Calculated properties

When Cr3Mn3B8 (Pmm2) is calculated with r²SCAN, the M_tot per f.u. is 8.35 μ_B.

We ran r2SCAN+D4 on BOF (P21) and found that its M_tot per f.u. is 0.00 μ_B.

When PaNa2Po3 (C2/m) is calculated with r2SCAN+rVV10, the M_tot per f.u. is 0.00 μ_B.

When Mn5FeCo4 (P4/mmm) is calculated with rVV10, the M_tot per f.u. is 18.81 μ_B.

When Sn3Rh9Y3Si2 (P-62m) is calculated with r²SCAN, the M_tot per f.u. is 0.00 μ_B.

When Ba2Sc2P2O (I4/mmm) is calculated with r2SCAN+rVV10, the M_tot per f.u. is 0.72 μ_B.

When NpCoBa2O6 (Fm-3m) is calculated with r²SCAN, the M_tot per f.u. is 4.0 μ_B.

We ran r2SCAN+rVV10 on TmTl3TeSe5 (Cm) (remark: 4f moments left out) and found that its M_tot per f.u. is 0.00 μ_B.

When mercury(II) selenide (Pnma) is calculated with optB86b-vdW, the M_tot per f.u. is 0.00 μ_B.

We ran r2SCAN+U on Mo2MgO5 (Cmcm) and found that its M_tot per f.u. is 0.00 μ_B.

When BiHo4S2 (Cmcm) is calculated with r²SCAN (remark: 4f moments left out), the M_tot per f.u. is 0.00 μ_B.

We ran rev-vdW-DF2 on VHfS2Se2 (C2/m) (remark: another spin order may be lower) and found that its M_tot per f.u. is 1.03 μ_B.